{"compound": "Mg2AgInSe4", "space_group": "Cm", "method": "PBEsol", "cell volume [Å³]": 426.4, "number of formula units Z": 2, "volume per atom [Å³]": 26.65}